Task: estimate the DFT-r2SCAN result for potassium periodate (KIO<sub>4</sub>) [I4<sub>1</sub>/a].
Answer: rms displacement at 298 K (K, c) 0.135 Å, rms displacement at 298 K (K, perpendicular to c) 0.141 Å, rms displacement at 298 K (I, c) 0.120 Å, rms displacement at 298 K (I, perpendicular to c) 0.114 Å, rms displacement at 298 K (O, c) 0.147 Å and rms displacement at 298 K (O, perpendicular to c) 0.146 Å

Task: estimate the r²SCAN+rVV10 result for BaAgScTe3 [Cmcm].
Answer: rms displacement at 298 K (Ag, a) 0.148 Å, rms displacement at 298 K (Ag, b) 0.135 Å, rms displacement at 298 K (Ag, c) 0.132 Å, rms displacement at 298 K (Ba, a) 0.100 Å, rms displacement at 298 K (Ba, b) 0.122 Å and rms displacement at 298 K (Ba, c) 0.131 Å

Q: What does r²SCAN+rVV10 give for Eu4OBr6 [P63mc]?
A: The rms displacement at 298 K (Eu, c) is 0.120 Å, the rms displacement at 298 K (Eu, perpendicular to c) is 0.120 Å, the rms displacement at 298 K (O, c) is 0.112 Å, the rms displacement at 298 K (O, perpendicular to c) is 0.104 Å, the rms displacement at 298 K (Br, c) is 0.133 Å and the rms displacement at 298 K (Br, perpendicular to c) is 0.127 Å.

Task: estimate the DFT-r2SCAN result for Ba<sub>2</sub>IrO<sub>5</sub> [Pnma].
Answer: rms displacement at 298 K (Ba, a) 0.097 Å, rms displacement at 298 K (Ba, b) 0.085 Å, rms displacement at 298 K (Ba, c) 0.089 Å, rms displacement at 298 K (Ir, a) 0.065 Å, rms displacement at 298 K (Ir, b) 0.060 Å and rms displacement at 298 K (Ir, c) 0.064 Å

Task: estimate the r²SCAN+U result for MgCoSiO<sub>4</sub> olivine.
Answer: rms displacement at 298 K (Si, a) 0.065 Å, rms displacement at 298 K (Si, b) 0.063 Å, rms displacement at 298 K (Si, c) 0.054 Å, rms displacement at 298 K (O, a) 0.078 Å, rms displacement at 298 K (O, b) 0.074 Å and rms displacement at 298 K (O, c) 0.069 Å

Q: What does DFT-r2SCAN give for Ba<sub>7</sub>Sc(BO<sub>3</sub>)<sub>6</sub> [R-3]?
A: The rms displacement at 298 K (O, c) is 0.106 Å and the rms displacement at 298 K (O, perpendicular to c) is 0.116 Å.

Task: estimate the DFT-r2SCAN result for Y<sub>3</sub>MnAu<sub>5</sub> [R-3].
Answer: rms displacement at 298 K (Y, c) 0.102 Å, rms displacement at 298 K (Y, perpendicular to c) 0.101 Å, rms displacement at 298 K (Mn, c) 0.097 Å, rms displacement at 298 K (Mn, perpendicular to c) 0.105 Å, rms displacement at 298 K (Au, c) 0.108 Å and rms displacement at 298 K (Au, perpendicular to c) 0.113 Å

Task: estimate the r²SCAN+rVV10 result for CsGdS<sub>2</sub> [P6<sub>3</sub>/mmc].
Answer: rms displacement at 298 K (Cs, c) 0.112 Å, rms displacement at 298 K (Cs, perpendicular to c) 0.126 Å, rms displacement at 298 K (Gd, c) 0.095 Å, rms displacement at 298 K (Gd, perpendicular to c) 0.080 Å, rms displacement at 298 K (S, c) 0.095 Å and rms displacement at 298 K (S, perpendicular to c) 0.091 Å

Q: What does DFT-r2SCAN give for Ba<sub>2</sub>Sb<sub>2</sub>O<sub>5</sub> [P2<sub>1</sub>/c]?
A: The rms displacement at 298 K (Ba, a) is 0.105 Å, the rms displacement at 298 K (Ba, b) is 0.093 Å, the rms displacement at 298 K (Ba, c) is 0.105 Å, the rms displacement at 298 K (Sb, a) is 0.088 Å, the rms displacement at 298 K (Sb, b) is 0.088 Å and the rms displacement at 298 K (Sb, c) is 0.099 Å.

Task: estimate the r²SCAN+rVV10 result for SrLaAgTe<sub>2</sub>Se [Cmcm].
Answer: rms displacement at 298 K (Se, a) 0.099 Å, rms displacement at 298 K (Se, b) 0.105 Å and rms displacement at 298 K (Se, c) 0.096 Å

Q: What does r²SCAN+U give for lithium manganese sulfate (Li<sub>2</sub>Mn(SO<sub>4</sub>)<sub>2</sub>) [P2<sub>1</sub>/c]?
A: The rms displacement at 298 K (Li, a) is 0.133 Å, the rms displacement at 298 K (Li, b) is 0.115 Å, the rms displacement at 298 K (Li, c) is 0.124 Å, the rms displacement at 298 K (Mn, a) is 0.098 Å, the rms displacement at 298 K (Mn, b) is 0.087 Å and the rms displacement at 298 K (Mn, c) is 0.099 Å.

Task: estimate the DFT-r2SCAN result for SnSi<sub>2</sub>As<sub>4</sub> [P-42m].
Answer: rms displacement at 298 K (Sn, c) 0.088 Å, rms displacement at 298 K (Sn, perpendicular to c) 0.099 Å, rms displacement at 298 K (Si, c) 0.103 Å, rms displacement at 298 K (Si, perpendicular to c) 0.094 Å, rms displacement at 298 K (As, c) 0.103 Å and rms displacement at 298 K (As, perpendicular to c) 0.098 Å

Task: estimate the r²SCAN+rVV10 result for Ba2SnSe3F2 [Pnma].
Answer: rms displacement at 298 K (Ba, a) 0.095 Å, rms displacement at 298 K (Ba, b) 0.105 Å, rms displacement at 298 K (Ba, c) 0.095 Å, rms displacement at 298 K (Sn, a) 0.103 Å, rms displacement at 298 K (Sn, b) 0.095 Å and rms displacement at 298 K (Sn, c) 0.110 Å

Task: estimate the DFT-r2SCAN result for BaI<sub>2</sub>·2H<sub>2</sub>O [C2/c].
Answer: rms displacement at 298 K (H, a) 0.213 Å, rms displacement at 298 K (H, b) 0.213 Å, rms displacement at 298 K (H, c) 0.233 Å, rms displacement at 298 K (I, a) 0.143 Å, rms displacement at 298 K (I, b) 0.146 Å and rms displacement at 298 K (I, c) 0.164 Å

Task: estimate the DFT-r2SCAN result for melilite-type Gd<sub>2</sub>Be<sub>2</sub>GeO<sub>7</sub>.
Answer: rms displacement at 298 K (Gd, c) 0.067 Å, rms displacement at 298 K (Gd, perpendicular to c) 0.063 Å, rms displacement at 298 K (Be, c) 0.068 Å, rms displacement at 298 K (Be, perpendicular to c) 0.073 Å, rms displacement at 298 K (Ge, c) 0.058 Å and rms displacement at 298 K (Ge, perpendicular to c) 0.056 Å

Task: estimate the DFT-r2SCAN result for KLiS [P4/nmm].
Answer: rms displacement at 298 K (K, c) 0.137 Å, rms displacement at 298 K (K, perpendicular to c) 0.130 Å, rms displacement at 298 K (Li, c) 0.133 Å, rms displacement at 298 K (Li, perpendicular to c) 0.130 Å, rms displacement at 298 K (S, c) 0.116 Å and rms displacement at 298 K (S, perpendicular to c) 0.103 Å

Task: estimate the DFT-r2SCAN result for CaPtIn [Pnma].
Answer: rms displacement at 298 K (Ca, a) 0.100 Å, rms displacement at 298 K (Ca, b) 0.105 Å, rms displacement at 298 K (Ca, c) 0.101 Å, rms displacement at 298 K (Pt, a) 0.096 Å, rms displacement at 298 K (Pt, b) 0.096 Å and rms displacement at 298 K (Pt, c) 0.093 Å

Q: What does DFT-r2SCAN give for BaCaV2O7 [Pnma]?
A: The rms displacement at 298 K (V, a) is 0.095 Å, the rms displacement at 298 K (V, b) is 0.095 Å, the rms displacement at 298 K (V, c) is 0.106 Å, the rms displacement at 298 K (O, a) is 0.124 Å, the rms displacement at 298 K (O, b) is 0.135 Å and the rms displacement at 298 K (O, c) is 0.142 Å.